formula & space group & functional & remark & result \\
\hline
La3Pd2Si2N3 & I4/mmm & DFT (PBEsol) & - & unit cell volume (Z = 2) 334.5 Å³ \\
W2MoVS8 & Pmm2 & PBE+D3(BJ) & - & cell volume V (Z = 1) 204.5 Å³; volume per atom 17.04 Å³ \\
CaFeRuGe2 & I-4m2 & HSE06 hybrid DFT & - & cell volume 175.1 Å³; number of formula units Z 2; volume per atom 17.51 Å³ \\
ZrMoN2 & P-6m2 & SCAN & - & unit cell volume (4 atoms) 44.19 Å³; volume per atom 11.05 Å³ \\
Mg3SiO & Pm-3m & r2SCAN meta-GGA & - & unit cell volume 72.74 Å³; number of atoms in the cell 5 \\
ZrTaIr2SnSb & P-4m2 & r2SCAN meta-GGA & - & unit cell volume 122.8 Å³; number of atoms in the cell 6; volume per atom 20.46 Å³ \\
titanium nickelide & I4_1/amd & r2SCAN meta-GGA & - & unit cell volume 221.1 Å³; number of atoms in the cell 16 \\
YInHfTe5 & P1 & r2SCAN+rVV10 & - & cell volume (64 atoms) 2199 Å³ \\
Y2CdSe4 & P-6m2 & DFT (PBEsol) & - & volume of the conventional unit cell 224.1 Å³; number of formula units Z 1 \\
UFe2Al10 & Cmcm & r2SCAN meta-GGA & - & volume of the conventional unit cell (Z = 4) 798.2 Å³ \\
Li3AuN4 & P-3m1 & DFT (PBE) & - & cell volume V (Z = 1) 89.76 Å³ \\
MnPt4Fe5 & P4/m & DFT (PBEsol) & - & volume of the conventional unit cell 132.7 Å³; number of atoms in the cell 10; volume per atom 13.27 Å³ \\
Cu3Au-type PtCu3 & - & AM05 & - & unit cell volume 49.20 Å³; number of atoms in the cell 4 \\
Mg2Sc6N & Fm-3m & r2SCAN meta-GGA & - & unit cell volume (Z = 4) 762.6 Å³ \\
Ni4CuAuIn6 & Immm & DFT (PBE) & - & unit cell volume 451.0 Å³; number of formula units Z 2; volume per atom 18.79 Å³ \\
Ti2MnC2H & P4/nmm & r2SCAN meta-GGA & - & conventional cell volume (Z = 2) 117.7 Å³ \\
BaIrGa2 & P6_3/mmc & r2SCAN meta-GGA & - & volume of the conventional unit cell 189.5 Å³; number of formula units Z 2 \\
Ge4SSe2Te & Pm & rev-vdW-DF2 & - & cell volume V 193.0 Å³; number of atoms in the cell 8 \\
Ti6MoCu & Cmmm & DFT (PBEsol) & doubtful: it relaxed to a cell whose proportions differ from the given one's by over 8% & volume of the unit cell 249.7 Å³; number of formula units Z 2 \\
Ba2ZnIn3 & Cm & r2SCAN+rVV10 & - & cell volume 363.0 Å³; number of atoms in the cell 12 \\
CsYS2 & R-3m & r2SCAN meta-GGA & - & unit cell volume (hexagonal axes) 350.1 Å³; number of atoms in the cell 12; volume per atom 29.18 Å³ \\
PdB3 & P-6m2 & DFT-LDA & - & conventional cell volume (Z = 1) 33.54 Å³; volume per atom 8.385 Å³ \\
Ba2YCoO5 & P2_1/c & r2SCAN+U & - & cell volume (Z = 4) 597.6 Å³; volume per atom 16.60 Å³ \\
MnNi4Al6 & Immm & DFT (PBEsol) & - & volume of the conventional unit cell (Z = 2) 277.6 Å³; volume per atom 12.62 Å³ \\